DFT results

TiCu$_{2}$Zn$_{4}$ (space group Cmmm) was studied in r2SCAN, where its nearest neighbours (Cu–Cu) equals 2.36 Å, its nearest neighbours (Cu–Zn) equals 2.48 Å and its nearest neighbours (Ti–Ti) equals 2.75 Å.
Ir$_{5}$ZnAl$_{4}$ (space group P4/mmm) was studied in r2SCAN, where its nearest neighbours (Ir–Al) equals 2.54 Å and its nearest neighbours (Ir–Zn) equals 2.62 Å.
Within r2SCAN, HfTi2GaC (space group P4/mmm) is found to have a nearest neighbours (Ti–C) of 2.08 Å, a nearest neighbours (Hf–C) of 2.23 Å and a nearest neighbours (Hf–Ga) of 2.93 Å.
CeInGa$_{2}$I$_{6}$ (space group R3) was studied in r²SCAN+U, where its nearest neighbours (Ce–I) equals 3.14 Å, its nearest neighbours (Ga–I) equals 3.23 Å and its nearest neighbours (In–I) equals 3.45 Å.